First-principles data

With DFT-r2SCAN, we obtain for GaInPd6Ba2 [R-3, rhombohedral] a modulus of elasticity in shear of 18.1 GPa, a modulus of elasticity in tension of 50.1 GPa, a negative ratio of transverse to axial strain of 0.39, a crystallographic density D_x of 8.14 g/cm^3, a bulk modulus B of 73.2 GPa and an elastic anisotropy index Aᵁ of 2.7.
With r²SCAN+U, we obtain for Co2PaO6 [P-31m] a first-neighbor distance r(Co–O) of 1.87 Å and a first-neighbor distance r(Pa–O) of 2.19 Å.
With DFT-PBEsol, we obtain for LiNiRhTa [I-4m2, tetragonal] a wavenumber of the lowest-lying optical phonon at the Brillouin zone centre (negative if imaginary) of 170.8 cm^-1.
Calculations on In2Si2O7 [C2/m] (+2% uniaxial strain along [001]) with SOGGA yield a wavenumber of the lowest-lying optical phonon at the Brillouin zone centre (negative if imaginary) of 107.2 cm^-1.
Calculations on Rb3TlPu2O9 [P-3m1] with DFT-r2SCAN yield an energy separation to the next valence band of the same spin of 0.83 eV.
Calculations on V3SeI3Br4 [P1, triclinic] with r²SCAN+U+rVV10 yield an in-plane electron effective mass of 3.6 m₀, an electron effective mass m_n* (density of states) of 3.7 m₀, an effective density of states at the conduction band edge at 300 K of 1.8e+20 per cm³, an energy offset of the next same-spin conduction band of 0.12 eV, an opposite-spin CB edge relative to the overall CB minimum of 1.36 eV and an effective hole mass of 1.6 m₀.
Calculations on Fe2HfF8 [I-42m] with r²SCAN+U shifted to the HSE06 gap yield a n_∞ of 1.58, a clamped-ion dielectric permittivity ε(∞) of 2.49, an index of refraction at 589 nm of 1.59, a birefringence Δn at long wavelengths of 0.005, a birefringence Δn at 589 nm of 0.005 and an Abbe value of 70.
With HSE06 + spin-orbit coupling, we obtain for holes in BaGa2H2 [P-3m1] a thermoelectric power at 300 K and a carrier density of 1e+18 cm⁻³ of -19 μV/K, a thermoelectric power at 300 K and a carrier density of 1e+19 cm⁻³ of -17 μV/K, a thermoelectric power at 300 K and a carrier density of 1e+20 cm⁻³ of 12 μV/K and a thermoelectric power at 300 K and a carrier density of 1e+21 cm⁻³ of 19 μV/K.
Calculations on MgGeV2O8 [C2/m, monoclinic] with DFT-HSE06 yield a magnetization M of 0.0 μ_B/atom.
Calculations on B19 IrW [Pmma, orthorhombic] with DFT-PBEsol yield a density of states within about 0.2 eV of the Fermi energy of 0.611 states/eV per atom, a mean magnitude of the group velocity on the Fermi surface of 5.543 10⁵ m/s, a direction-averaged Drude plasma frequency of 6.715 eV and a ρ_0λ averaged over transport directions of 7.298 10⁻¹⁶ Ω m².
With DFT-r2SCAN, we obtain for Ga2Cu2Ni2TiHf [P-4m2, tetragonal] a 400–700 nm absorption cross section per volume of a sphere in water in the small-particle limit of 12 μm²/μm³ and a 700–1350 nm absorption cross section per volume of a sphere in water in the small-particle limit of 5.5 μm²/μm³.
With DFT-r2SCAN, we obtain for Al2IrLa8 [C2/m, monoclinic] a maximum ρλ over the transport axes of 31.2 ×10⁻¹⁶ Ω m².